* Zr2WGe2 in P4/mbm: r2SCAN formation energy relative to the convex hull 56 meV/atom, crystal binding energy relative to isolated atoms 6.06 eV atom⁻¹, DOS at EF 0.27 per eV per atom, bare Sommerfeld coefficient 3.20 mJ/(mol K²), density ρ 9.56 g/cm3, E_form (SOC) -0.641 eV atom⁻¹
* Ti3TlC in Pm-3m: r²SCAN+DMFT at 600 K with a fixed double counting percentage of magnetic-ion-derived states at the poorer edge of the DMFT gap Eg, reported as 0 if Eg is zero or set by a wide band 0.00 %, electronic heat capacity coefficient by DMFT 14.25 mJ/(mol K²)
* MnFe in P-3m1: r2SCAN formation energy relative to the convex hull 181 meV/atom, crystal binding energy relative to isolated atoms 3.77 eV atom⁻¹, DOS at EF 0.86 per eV per atom, bare Sommerfeld coefficient 4.04 mJ/(mol K²), density ρ 6.88 g/cm3
* a-Zn–Hf–Sn–O (28.2 at.% Zn, 7.3 at.% Hf, 7.3 at.% Sn and 57.3 at.% O): r²SCAN+rVV10 (remark: a learned potential made the glass) vibrational entropy at 300 K 2.66 k_B per atom, phonon zero-point energy 61.4 meV/atom
* Ru2NiAl3 in P4/mmm: PBEsol+DMFT electronic heat capacity coefficient 7.764 mJ/(mol K²)
* MgZn2Ga3 in Cmmm: r2SCAN formation energy relative to the convex hull 90 meV/atom, crystal binding energy relative to isolated atoms 2.19 eV atom⁻¹, DOS at EF 0.30 per eV per atom, bare Sommerfeld coefficient 4.32 mJ/(mol K²), density ρ 6.09 g/cm3
* CuMgP2O7 in P-1: r2SCAN phonon entropy at 50 K 9 J/(mol K), phonon entropy at 100 K 37 J/(mol K), phonon entropy at 200 K 107 J/(mol K), phonon entropy at 298 K 169 J/(mol K), phonon entropy at 600 K 315 J/(mol K), phonon entropy at 1000 K 442 J/(mol K)
* YMgGaSn in Pmmm: r2SCAN formation energy relative to the convex hull 94 meV/atom, crystal binding energy relative to isolated atoms 3.49 eV atom⁻¹, DOS at EF 0.38 per eV per atom, bare Sommerfeld coefficient 3.60 mJ/(mol K²), density ρ 5.59 g/cm3, E_form (SOC) -0.511 eV atom⁻¹